Simulation summary

When La2NiSnO6 (space group P21/c) is calculated with r²SCAN+U, the total magnetic moment is 0.00 μB/formula unit.

We ran r²SCAN on SrTa3O8 (space group Cmmm) and found that its total spin moment is 0.00 μB/formula unit.

We ran r²SCAN+D4 on TeS2 (space group P212121, #19) and found that its magnetic moment is 0.00 μB per formula unit.

When CsYBe4N4 (space group P4/nbm, #125) is calculated with r²SCAN+rVV10, the net moment per formula unit is 0.00 μB.

We ran r²SCAN+rVV10 on Sn2Si15 (space group P2221, #17) and found that its total spin moment is 0.00 μB per formula unit.

When Lu2Ni12AsP6 (space group Pm, #6) is calculated with GGA-PBE, the total spin moment is 0.00 μB/formula unit.

When Ag3Sn5P6 (space group I-43m, #217) is calculated with r²SCAN, the total magnetic moment is 0.00 μB/formula unit.

When Cu2BeSiS4 (space group I-42m, #121) is calculated with r²SCAN, the magnetic moment is 0.00 μB/formula unit.

We ran GGA-PBEsol on NiIrSb3 (space group Pnma) and found that its net magnetic moment is 0.00 μB/formula unit.

When LaNi3In2 (space group P6/mmm, #191) is calculated with r²SCAN, the magnetic moment per formula unit is 0.00 μB.

When RbFe2TaO6 (space group Imm2, #44) is calculated with PBE+U, the magnetic moment is 0.00 μB/formula unit.

We ran GGA-PBE on TiCo2Ta (space group P4/mmm) (remark: not the ground state) and found that its total spin moment is 2.33 μB per formula unit.

We ran optB86b-vdW on Co3Pt (space group I4/mmm, #139) and found that its total spin moment per formula unit is 5.45 μB.

We ran r²SCAN on MgHg2ZnS4 (space group Pmn21, #31) and found that its magnetic moment is 0.00 μB per formula unit.

We ran r²SCAN+rVV10 on K2PrSbS4 (space group Cm, #8) (remark: 4f moments left out) and found that its net moment per formula unit is 0.00 μB.

When Ba2ZnSb2 (space group Ibam) is calculated with HSEsol, the net magnetic moment is 0.00 μB/formula unit.

When CaMn3Te4 (space group P-3m1, #164) is calculated with LDA (remark: not the ground state), the total spin moment is 12.38 μB per formula unit.

When MgWO4 (space group Cmcm) is calculated with r²SCAN+U, the total magnetization is 0.00 μB per formula unit.

We ran rVV10 on MnCo2Mg3 (space group P4/mmm, #123) (remark: another spin order may be lower) and found that its total magnetic moment per formula unit is 5.91 μB.

When Bi2Ge2S5 (space group Pnma) is calculated with r²SCAN, the total magnetic moment per formula unit is 0.00 μB.

We ran WC on TaCo2Ga (space group Fm-3m, #225) and found that its net magnetic moment is 1.97 μB/formula unit.

When La2Co3Ru (space group C2/m, #12) is calculated with r²SCAN, the magnetic moment is 0.00 μB/formula unit.

When WRe2B (space group Cmcm) is calculated with r²SCAN, the total spin moment is 0.00 μB/formula unit.

When WMn2AlB4 (space group Pmmm, #47) is calculated with GGA-PBEsol (remark: another spin order may be lower), the net moment per formula unit is 2.24 μB.

When ScNbFe (space group Amm2, #38) is calculated with r²SCAN, the net magnetic moment is 1.12 μB/formula unit.

We ran AM05 on Co2Si (space group P-62m, #189) and found that its net moment is 1.51 μB/formula unit.

We ran r²SCAN on Mg2CoH6 (space group Fm-3m, #225) and found that its magnetic moment per formula unit is 0.61 μB.

When LiPr2Ni2 (space group Cmmm, #65) is calculated with r²SCAN (remark: 4f moments left out; the magnetic order is undecided), the total magnetic moment is 0.28 μB per formula unit.

We ran r²SCAN on In2O (space group P21/m, #11) and found that its net magnetic moment per f.u. is 0.00 μB.

We ran r²SCAN on CrZr23N12 (space group Pmm2, #25) and found that its net magnetic moment per f.u. is 0.00 μB.

When FeAlGe2 (space group P-3m1, #164) is calculated with r²SCAN (remark: the magnetic order is undecided), the total magnetization is 0.39 μB per formula unit.

We ran r²SCAN on KRhAsF (space group P4/mmm, #123) and found that its magnetic moment per formula unit is 0.00 μB.